First-principles data

BaSrCa2Au4 [R-3m] was studied in r2SCAN, where its E above hull equals 77 meV/atom, its atomization energy per atom equals 3.46 eV per atom, its total density of states (TDOS) at EF equals 0.56 per eV per atom, its bare electronic specific heat coefficient γ equals 10.64 mJ/(mol K²), its mass per unit volume equals 8.01 g cm⁻³ and its SOC-corrected formation energy equals -0.751 eV per atom. Within PET-OMAD-S (machine-learned potential), hexagonal strontium monoxide (SrO) [No. 194] (input structure: wurtzite (B4)) is found to have an entropy at 298.15 K of 54.44 J/(mol K). As measured, SrO (Fm-3m) has a standard entropy of 54.4 J/(mol K) (298 K). monoclinic Sn3CoSc3 [No. 12] was studied in r2SCAN, where its E above hull equals 67 meV/atom, its atomization energy per atom equals 4.33 eV per atom, its total density of states (TDOS) at EF equals 0.63 per eV per atom, its bare electronic specific heat coefficient γ equals 10.36 mJ/(mol K²), its mass per unit volume equals 6.09 g cm⁻³ and its SOC-corrected formation energy equals -0.535 eV per atom. cubic FeTlCs2F6 [No. 225] was studied in r2SCAN+U, where its Cv(50 K) equals 108 J/(mol K), its Cv(100 K) equals 159 J/(mol K), its Cv(200 K) equals 209 J/(mol K), its Cv(298 K) equals 228 J/(mol K), its Cv(600 K) equals 243 J/(mol K) and its Cv(1000 K) equals 247 J/(mol K). orthorhombic Ga2NiCa [No. 63] was studied in r2SCAN, where its E above hull equals 5 meV/atom, its atomization energy per atom equals 3.63 eV per atom, its total density of states (TDOS) at EF equals 0.45 per eV per atom, its bare electronic specific heat coefficient γ equals 4.20 mJ/(mol K²) and its mass per unit volume equals 5.51 g cm⁻³. Within r2SCAN, AgAl with 1 of 10 Ag atoms replaced by Ni and 1 of 10 Al atoms by Zn (remark: it fails the test of stability) is found to have a relative formation volume of -0.451 %, a formation energy of -0.0120 eV/atom and a ΔE vs. competing phases of 0.089 eV/atom. Within r2SCAN+DMFT at 600 K with a fixed double counting, Ti4Ni2As3 [Amm2] is found to have a percentage of magnetic-ion-derived states at the poorer edge of the DMFT gap Eg, reported as 0 if Eg is zero or set by a wide band of 0.00 % and an electronic heat capacity coefficient by DMFT of 14.67 mJ/(mol K²). orthorhombic InAu4Zr [No. 65] was studied in r2SCAN, where its E above hull equals 11 meV/atom, its atomization energy per atom equals 4.08 eV per atom, its total density of states (TDOS) at EF equals 0.18 per eV per atom, its bare electronic specific heat coefficient γ equals 2.58 mJ/(mol K²), its mass per unit volume equals 14.74 g cm⁻³ and its SOC-corrected formation energy equals -0.467 eV per atom. Within r2SCAN, monoclinic AlNi6V3 [No. 11] is found to have an E above hull of 39 meV/atom, an atomization energy per atom of 4.82 eV per atom, a total density of states (TDOS) at EF of 0.77 per eV per atom, a bare electronic specific heat coefficient γ of 18.1 mJ/(mol K²) and a mass per unit volume of 7.76 g cm⁻³. cubic MoW2Nb [No. 216] was studied in r2SCAN, where its E above hull equals 2 meV/atom, its atomization energy per atom equals 7.08 eV per atom, its total density of states (TDOS) at EF equals 0.45 per eV per atom, its bare electronic specific heat coefficient γ equals 4.24 mJ/(mol K²), its mass per unit volume equals 14.22 g cm⁻³ and its SOC-corrected formation energy equals -0.074 eV per atom. glassy Al2O3-doped La2O3 (12 mol% Al2O3) was studied in r2SCAN+rVV10 (remark: a learned potential made the glass), where its phonon entropy at room temperature equals 3.09 k_B per atom and its zero-point energy (ZPE) equals 52.0 meV/atom. Within r2SCAN, post-perovskite magnesium metagermanate (MgGeO3) is found to have a Cv(50 K) of 8.0 J/(mol K), a Cv(100 K) of 27.0 J/(mol K), a Cv(200 K) of 66.5 J/(mol K), a Cv(298 K) of 89.5 J/(mol K), a Cv(600 K) of 114.0 J/(mol K) and a Cv(1000 K) of 120.5 J/(mol K).